## Co3N2 (I4/mmm)
DFT (PBEsol) results
conventional cell volume: 87.22 Å³
number of formula units Z: 2

## YNi$_2$Ga$_4$ (I4/mmm)
r2SCAN+rVV10 results
conventional cell volume (Z = 2): 209.8 Å³

## TlDyP$_2$Se$_6$ (P2$_1$)
r2SCAN+rVV10 results
conventional cell volume (20 atoms): 516.2 Å³

## SrZr$_2$SnS$_6$ (Pmc2$_1$)
r2SCAN meta-GGA results
conventional cell volume: 465.4 Å³
number of formula units Z: 2

## Cr4Pt3Ge (I4/mmm)
DFT (PBE) results
conventional cell volume (16 atoms): 229.6 Å³

## BaMg$_2$PtSi (I4mm)
HSE06 hybrid DFT results
conventional cell volume: 234.6 Å³
number of formula units Z: 2

## Sc3CuAl2 (P4/mmm)
PET-OMat-S (machine-learned potential) results
conventional cell volume: 112.3 Å³
number of atoms in the cell: 6

## TaNbAsP (Pmm2)
DFT (PBE) results
conventional cell volume: 134.4 Å³
number of atoms in the cell: 8
volume per atom: 16.79 Å³

## BaV$_4$O$_6$ (P4/mmm)
SevenNet-l3i5 (machine-learned potential) results
conventional cell volume (11 atoms): 134.6 Å³

## C$_2$F (P$\bar{3}$m1)
r2SCAN+rVV10 results
conventional cell volume: 42.90 Å³
number of formula units Z: 2
volume per atom: 7.150 Å³

## SrCo2HfO6 (R-3c)
PBE+U results
conventional cell volume (hexagonal axes, 60 atoms): 881.4 Å³

## La$_{12}$ScMg$_3$ (P4/mmm)
r2SCAN meta-GGA results
conventional cell volume (16 atoms): 549.9 Å³

## Ti$_2$TaGe$_3$ (Pmmm)
r2SCAN meta-GGA results
conventional cell volume (6 atoms): 95.56 Å³

## YbCoIn$_2$ (Cmcm)
MACE-MPA-0 (machine-learned potential) results
conventional cell volume: 346.8 Å³
number of formula units Z: 4

## Cu (Fm$\bar{3}$m)
DFT-LDA results
conventional cell volume: 43.33 Å³
number of atoms in the cell: 4

## TaNbS2Se2 (Cm)
rev-vdW-DF2 results
conventional cell volume: 252.1 Å³
number of formula units Z: 2